Formula  Space group  Theory  Result
tetragonal MgPb$_5$Se$_3$S$_3$  P4/mmm  r2SCAN  C$_{13}$ 14.84 GPa; C$_{33}$ 109.4 GPa; C$_{44}$ 9.83 GPa; VRH Poisson's ratio 0.300; polycrystalline P-wave velocity 3.387 km/s; transverse wave speed c$_T$ in a polycrystalline solid 1.811 km/s
rhombohedral FeSc$_3$Se$_6$  R$\bar{3}$  PBEsol  C$_{13}$ 53.29 GPa; C$_{33}$ 119.6 GPa; C$_{44}$ 21.81 GPa; maximum atom-resolved spin moment 3.411 Bohr magnetons; VRH Poisson's ratio 0.352; polycrystalline P-wave velocity 4.229 km/s
Ga2AlPAs2  P3m1  PBEsol  C$_{13}$ 37.32 GPa; C$_{33}$ 151.4 GPa; C$_{44}$ 39.08 GPa; VRH Poisson's ratio 0.255; Vickers hardness predicted by an empirical model 6.722 GPa; polycrystalline P-wave velocity 5.550 km/s
trigonal SrBa$_2$S$_3$  P$\bar{3}$m1  PBEsol  C$_{13}$ 35.12 GPa; C$_{33}$ 76.83 GPa; C$_{44}$ 37.44 GPa; VRH Poisson's ratio 0.257; polycrystalline P-wave velocity 4.508 km/s; transverse wave speed c$_T$ in a polycrystalline solid 2.579 km/s
tetragonal Al$_2$PtRu  P4/mmm  vdW-DF2  C$_{13}$ 127.4 GPa; C$_{33}$ 241.5 GPa; C$_{44}$ 81.99 GPa; VRH Poisson's ratio 0.296; polycrystalline P-wave velocity 5.291 km/s; transverse wave speed c$_T$ in a polycrystalline solid 2.846 km/s